## Hg2Pb3S4Te [No. 44]
GGA-PBEsol results
remark: doubtful: it relaxed to a cell whose proportions differ from the given one's by over 8%
unit-cell volume: 653.0 Å³
number of atoms in the cell: 20